Calculated properties

[DFT-r2SCAN] orthorhombic NiEuAs2 (Cmcm): energy above hull = 0.0 meV/atom, cohesive energy = 4.02 eV/atom, states at Fermi level = 0.47 per eV per atom, unenhanced Sommerfeld coefficient = 4.44 mJ/(mol K²), density = 7.81 g/cm³
[r2SCAN+rVV10] La4IrTe3 (Cmmm): energy above hull = 35 meV/atom, cohesive energy = 5.56 eV/atom, states at Fermi level = 0.78 per eV per atom, unenhanced Sommerfeld coefficient = 14.72 mJ/(mol K²), density = 7.23 g/cm³, formation energy with spin-orbit coupling = -1.551 eV/atom
[DFT-r2SCAN] Y3Mg3Cu2Au (P-62m): energy above hull = 20 meV/atom, cohesive energy = 3.56 eV/atom, states at Fermi level = 0.80 per eV per atom, unenhanced Sommerfeld coefficient = 17.01 mJ/(mol K²), density = 5.60 g/cm³, formation energy with spin-orbit coupling = -0.376 eV/atom
[DFT-r2SCAN] orthorhombic AlFeSc (Imma): energy above hull = 4 meV/atom, cohesive energy = 4.46 eV/atom, states at Fermi level = 0.69 per eV per atom, unenhanced Sommerfeld coefficient = 4.86 mJ/(mol K²), density = 4.37 g/cm³
[DFT-r2SCAN] orthorhombic PtAsS (Pca2_1): energy above hull = 79 meV/atom, cohesive energy = 4.28 eV/atom, states at Fermi level = 0.44 per eV per atom, unenhanced Sommerfeld coefficient = 3.12 mJ/(mol K²), density = 9.31 g/cm³, formation energy with spin-orbit coupling = -0.426 eV/atom
[DFT-r2SCAN] tetragonal SnZn7La2 (P-4m2): energy above hull = 40 meV/atom, cohesive energy = 2.56 eV/atom, states at Fermi level = 0.41 per eV per atom, unenhanced Sommerfeld coefficient = 9.7 mJ/(mol K²), density = 7.04 g/cm³, formation energy with spin-orbit coupling = -0.423 eV/atom
[r2SCAN+rVV10] tetragonal SnTe3 (P4/mmm): energy above hull = 60 meV/atom, cohesive energy = 2.83 eV/atom, states at Fermi level = 0.44 per eV per atom, unenhanced Sommerfeld coefficient = 4.16 mJ/(mol K²), density = 6.55 g/cm³, formation energy with spin-orbit coupling = -0.079 eV/atom
[DFT-r2SCAN] monoclinic SnPt2CaSb (P2_1/m): energy above hull = 79 meV/atom, cohesive energy = 4.67 eV/atom, states at Fermi level = 0.39 per eV per atom, unenhanced Sommerfeld coefficient = 4.55 mJ/(mol K²), density = 9.96 g/cm³, formation energy with spin-orbit coupling = -0.788 eV/atom
[DFT-r2SCAN] tetragonal Ag2Rb3F6 (I4/mmm): energy above hull = 13 meV/atom, cohesive energy = 3.39 eV/atom, states at Fermi level = 0.15 per eV per atom, unenhanced Sommerfeld coefficient = 4.0 mJ/(mol K²), density = 4.63 g/cm³
[DFT-r2SCAN] BaPdP2 (Cmcm): energy above hull = 118 meV/atom, cohesive energy = 4.10 eV/atom, states at Fermi level = 0.31 per eV per atom, unenhanced Sommerfeld coefficient = 2.88 mJ/(mol K²), density = 5.97 g/cm³
[DFT-r2SCAN] orthorhombic PtLuGe (Pnma): energy above hull = 0.0 meV/atom, cohesive energy = 5.81 eV/atom, states at Fermi level = 0.34 per eV per atom, unenhanced Sommerfeld coefficient = 2.43 mJ/(mol K²), density = 13.25 g/cm³, formation energy with spin-orbit coupling = -1.172 eV/atom
[DFT-r2SCAN] tetragonal Cu4RhSc5 (P4/mmm): energy above hull = 5 meV/atom, cohesive energy = 4.54 eV/atom, states at Fermi level = 0.61 per eV per atom, unenhanced Sommerfeld coefficient = 14.5 mJ/(mol K²), density = 5.72 g/cm³
[DFT-r2SCAN] rhombohedral AlRh4Sc3 (R-3m): energy above hull = 21 meV/atom, cohesive energy = 5.78 eV/atom, states at Fermi level = 0.18 per eV per atom, unenhanced Sommerfeld coefficient = 3.36 mJ/(mol K²), density = 7.60 g/cm³
[DFT-r2SCAN] Ag2Te2O7 (Imma): energy above hull = 0.0 meV/atom, cohesive energy = 3.51 eV/atom, states at Fermi level = 0.09 per eV per atom, unenhanced Sommerfeld coefficient = 2.4 mJ/(mol K²), density = 6.84 g/cm³, formation energy with spin-orbit coupling = -0.757 eV/atom
[DFT-r2SCAN] orthorhombic Ag4Sr3Si4 (Immm): energy above hull = 82 meV/atom, cohesive energy = 3.57 eV/atom, states at Fermi level = 0.41 per eV per atom, unenhanced Sommerfeld coefficient = 10.6 mJ/(mol K²), density = 5.34 g/cm³
[DFT-r2SCAN] orthorhombic OsEr3 (Pnma) (remark: 4f levels left out): energy above hull = 0.0 meV/atom, states at Fermi level = 0.62 per eV per atom, unenhanced Sommerfeld coefficient = 5.80 mJ/(mol K²), density = 11.32 g/cm³, formation energy with spin-orbit coupling = -0.348 eV/atom
[r2SCAN+rVV10] Rb2Ce2TiSe6 (C2/m): energy above hull = 80 meV/atom, cohesive energy = 4.60 eV/atom, states at Fermi level = 0.73 per eV per atom, unenhanced Sommerfeld coefficient = 19.0 mJ/(mol K²), density = 4.55 g/cm³
[DFT-r2SCAN] monoclinic Sn4Pt2Y3 (C2/m): energy above hull = 153 meV/atom, cohesive energy = 4.93 eV/atom, states at Fermi level = 0.42 per eV per atom, unenhanced Sommerfeld coefficient = 8.91 mJ/(mol K²), density = 8.52 g/cm³, formation energy with spin-orbit coupling = -0.837 eV/atom
[DFT-r2SCAN] orthorhombic PtSc2Si2 (Immm): energy above hull = 81 meV/atom, cohesive energy = 5.65 eV/atom, states at Fermi level = 0.61 per eV per atom, unenhanced Sommerfeld coefficient = 7.20 mJ/(mol K²), density = 6.64 g/cm³, formation energy with spin-orbit coupling = -1.037 eV/atom
[DFT-r2SCAN] orthorhombic GaZn3Y2 (Pmm2): energy above hull = 21 meV/atom, cohesive energy = 3.13 eV/atom, states at Fermi level = 0.57 per eV per atom, unenhanced Sommerfeld coefficient = 8.04 mJ/(mol K²), density = 6.13 g/cm³
[DFT-r2SCAN] antiperovskite InTm3N: energy above hull = 0.0 meV/atom, states at Fermi level = 0.37 per eV per atom, unenhanced Sommerfeld coefficient = 4.35 mJ/(mol K²), density = 10.16 g/cm³
[DFT-r2SCAN] Gd3Mg3Hg2Zn (P-62m): energy above hull = 0.0 meV/atom, cohesive energy = 2.57 eV/atom, states at Fermi level = 0.53 per eV per atom, unenhanced Sommerfeld coefficient = 11.25 mJ/(mol K²), density = 7.67 g/cm³, formation energy with spin-orbit coupling = -0.433 eV/atom
[DFT-r2SCAN] TaNbVRu (P4mm): energy above hull = 16 meV/atom, cohesive energy = 6.64 eV/atom, states at Fermi level = 0.48 per eV per atom, unenhanced Sommerfeld coefficient = 4.56 mJ/(mol K²), density = 11.32 g/cm³, formation energy with spin-orbit coupling = -0.308 eV/atom
[DFT-r2SCAN] rhombohedral Pt3Ba2SbO12 (R-3m): energy above hull = 78 meV/atom, cohesive energy = 4.55 eV/atom, states at Fermi level = 0.28 per eV per atom, unenhanced Sommerfeld coefficient = 11.9 mJ/(mol K²), density = 7.71 g/cm³, formation energy with spin-orbit coupling = -1.356 eV/atom